Computed values

Formula, Space group, Functional, Remark, Result
Ta2AuZn, Cmm2, TM, -, conventional cell volume (8 atoms) 132.4 Å³
Pb2HgSnTe4, P4mm, r2SCAN meta-GGA, -, conventional cell volume 260.8 Å³; number of atoms in the cell 8; volume per atom 32.60 Å³
PtGaIrTeS2, P2_1, HSE06 hybrid DFT, -, conventional cell volume 212.9 Å³; number of atoms in the cell 12; volume per atom 17.74 Å³
Nb2Ir6AlSi3, I4mm, GGA-PBEsol, -, conventional cell volume (24 atoms) 332.7 Å³
FeCrVO7, R3, r²SCAN+U, -, conventional cell volume (hexagonal axes) 488.7 Å³; number of formula units Z 3; volume per atom 16.29 Å³
YAlO2S, P4mm, HSE06 hybrid DFT, -, conventional cell volume (Z = 1) 72.57 Å³; volume per atom 14.51 Å³
LaPbAlNbO6, F-43m, GGA-PBE, -, conventional cell volume (Z = 4) 493.8 Å³; volume per atom 12.34 Å³
In(NH3)(NH2)F2, P2_1/c, r²SCAN+rVV10, -, conventional cell volume 350.4 Å³; number of atoms in the cell 40
NaCl-type lithium bromide, -, PBE+D3(BJ), -, conventional cell volume (8 atoms) 156.3 Å³; volume per atom 19.53 Å³
Fe(OH)2F, C2, r2SCAN meta-GGA, -, conventional cell volume (Z = 4) 211.0 Å³
OsRuFe2P4, Pm, r2SCAN meta-GGA, -, conventional cell volume (8 atoms) 98.97 Å³
Hf24Ge7SiO64, P-42m, r2SCAN meta-GGA, -, conventional cell volume (96 atoms) 1035 Å³; volume per atom 10.78 Å³
delta-TaN, Fm-3m, r²SCANh, -, conventional cell volume 84.40 Å³; number of formula units Z 4
sphalerite (zinc sulfide), -, AM05, -, conventional cell volume (Z = 4) 158.6 Å³
MgRu30Zn4Si, C2/m, r2SCAN meta-GGA, -, conventional cell volume (Z = 4) 1958 Å³
Cu2Te, Cmcm, HSE06+D3(BJ), doubtful: it relaxed to a cell whose proportions differ from the given one's by over 8%, conventional cell volume 221.3 Å³; number of formula units Z 4; volume per atom 18.44 Å³
YCo9Zn2, P4/mbm, r2SCAN meta-GGA, -, conventional cell volume (24 atoms) 304.3 Å³
CuIn2GeO6, P-6m2, DFT-LDA, -, conventional cell volume 113.8 Å³; number of atoms in the cell 10; volume per atom 11.38 Å³
Ca2Zn11CuGe4, I4/mmm, HSE06 hybrid DFT, -, conventional cell volume (Z = 2) 621.5 Å³; volume per atom 17.26 Å³
C4O8N8Cl4, P2_1/c, r²SCAN+rVV10, -, conventional cell volume (Z = 2) 661.4 Å³
Sr3PSb, Pmm2, GGA-PBEsol, -, conventional cell volume 199.7 Å³; number of atoms in the cell 5
Ba2PdV2O8, C2/m, r2SCAN meta-GGA, -, conventional cell volume (26 atoms) 455.8 Å³; volume per atom 17.53 Å³
MnZnO2, Pmc2_1, PET-OMat-S (machine-learned potential), -, conventional cell volume 106.2 Å³; number of atoms in the cell 8; volume per atom 13.28 Å³
RbCrSe2, R-3m, WC, -, "conventional cell volume (hexagonal axes, Z = 3) 287.1 Å³"
Mg2TiGeO6, R3, GGA-PBE, -, "conventional cell volume (hexagonal axes, Z = 3) 309.0 Å³"
Li2BeGeO4, Pmn2_1, r2SCAN meta-GGA, -, conventional cell volume (16 atoms) 147.7 Å³
VNi2Ag, P4/mmm, GGA-PBEsol, -, conventional cell volume (Z = 1) 50.10 Å³
indium antimonide-I, -, r2SCAN meta-GGA, -, conventional cell volume 280.0 Å³; number of atoms in the cell 8; volume per atom 35.00 Å³
Hf3Ge3N8, R3, GGA-PBEsol, -, conventional cell volume (hexagonal axes) 559.4 Å³; number of formula units Z 3
InGaAl4P4As2, C2, GGA-PBEsol, -, conventional cell volume 526.1 Å³; number of formula units Z 2; volume per atom 21.92 Å³
titanium dioxide-II, Pbcn, GGA-PBE, -, conventional cell volume (Z = 4) 126.1 Å³
ScBC, P6_3/mmc, r²SCAN+rVV10, -, conventional cell volume 53.34 Å³; number of atoms in the cell 6